DFT results

| formula | space group | method | remark | result |
|---|---|---|---|---|
| HfPtCuIn | No. 131 | PBEsol | - | cell volume V (Z = 2) 135.4 Å³ |
| Ti2O3(OH)2·2H2O | Cm | r²SCAN+rVV10 | - | volume of the conventional unit cell (Z = 2) 259.8 Å³ |
| ordered PtIn₀.₅Ga₀.₅ | No. 11 | r2SCAN | - | unit cell volume 146.3 Å³; number of atoms in the cell 8; volume per atom 18.29 Å³ |
| rock-salt GeS | No. 225 | PBE | - | unit cell volume 160.3 Å³; number of atoms in the cell 8; volume per atom 20.04 Å³ |
| In2B4SbAs5 | Cm | PET-OMAD-S (machine-learned potential) | - | unit cell volume (24 atoms) 448.9 Å³ |
| Lu₃Bi₃Al₂N | No. 42 | HISS | doubtful: it relaxed to a cell whose proportions differ from the given one's by over 8% | volume of the unit cell 975.9 Å³; number of atoms in the cell 36 |
| Sn2Ga2S5 | P-3m1 | rev-vdW-DF2 | - | cell volume (9 atoms) 190.1 Å³; volume per atom 21.12 Å³ |
| SiC | No. 164 | r2SCAN | - | unit cell volume 85.28 Å³; number of atoms in the cell 8; volume per atom 10.66 Å³ |
| GdFe₂Ni₃ | No. 191 | r2SCAN | - | cell volume V (6 atoms) 84.96 Å³; volume per atom 14.16 Å³ |
| CoNiAl₂ | No. 123 | PET-OMat-S (machine-learned potential) | - | cell volume V 47.36 Å³; number of atoms in the cell 4 |
| HgZnSiTe₄ | No. 82 | r²SCAN+rVV10 | - | unit-cell volume 429.7 Å³; number of formula units Z 2; volume per atom 30.69 Å³ |
| NaBiSe₂ | No. 123 | r2SCAN | - | unit cell volume 103.3 Å³; number of formula units Z 1 |
| Ta₃PtS₄Te₄ | No. 160 | PBEsol | - | unit cell volume (hexagonal axes, 36 atoms) 821.4 Å³; volume per atom 22.82 Å³ |
| Ta₃NbNi₈Cu₄ | No. 42 | r2SCAN | - | unit cell volume 791.2 Å³; number of formula units Z 4 |
| MoAl₂ | No. 123 | PBEsol | - | volume of the unit cell 56.11 Å³; number of formula units Z 1 |
| Y₂CoIr₂Rh | No. 12 | MACE-MPA-0 (machine-learned potential) | - | unit-cell volume 211.0 Å³; number of atoms in the cell 12 |
| Hf4CuGa | P4/mcc | PET-OMat-S (machine-learned potential) | - | volume of the conventional unit cell 231.0 Å³; number of formula units Z 2 |
| Ti₂W₂CN₃ | No. 25 | r²SCAN+SOC | - | unit cell volume (Z = 1) 80.97 Å³ |
| Ba₂CdF₆ | No. 139 | PBEsol | - | unit cell volume 294.2 Å³; number of formula units Z 2 |
| Pb₂NbO₄ | No. 139 | PBEsol | doubtful: two programs disagree under PBEsol | unit cell volume 208.4 Å³; number of atoms in the cell 14; volume per atom 14.89 Å³ |
| CsAgCl₄ | No. 15 | PBE | - | cell volume V 850.8 Å³; number of atoms in the cell 24; volume per atom 35.45 Å³ |
| SiSe₂ | No. 137 | HSE06+D3 | - | unit-cell volume (6 atoms) 139.7 Å³ |
| Rb₃IrO₄ | No. 139 | PBE | - | unit cell volume 335.2 Å³; number of formula units Z 2; volume per atom 20.95 Å³ |
| ordered In₀.₅Al₀.₅Sb | No. 115 | r²SCAN+rVV10 | - | unit cell volume (4 atoms) 127.0 Å³ |
| ScVPd₁₄ | No. 123 | r2SCAN | - | volume of the conventional unit cell 240.2 Å³; number of formula units Z 1 |
| Cs₂Sn(IO₃)₆ | No. 148 | r2SCAN | - | cell volume (hexagonal axes, 81 atoms) 1416 Å³; volume per atom 17.48 Å³ |
| ZrTa₅ | No. 65 | r2SCAN | - | unit cell volume 224.9 Å³; number of atoms in the cell 12 |
| AgRuF₄ | No. 14 | r2SCAN | - | cell volume (Z = 2) 166.3 Å³ |
| YAlN2 | P4/mmm | SevenNet-0 (machine-learned potential) | - | cell volume 48.97 Å³; number of atoms in the cell 4 |
| Li4BN2Cl | P4/mmm | SCAN | - | unit cell volume 138.1 Å³; number of atoms in the cell 8 |
| IrNiSi₂ | No. 6 | PBE | - | cell volume 217.4 Å³; number of formula units Z 4; volume per atom 13.59 Å³ |
| Zn₃Se₂Te | No. 156 | PBEsol+D3 | - | unit cell volume 290.1 Å³; number of atoms in the cell 12 |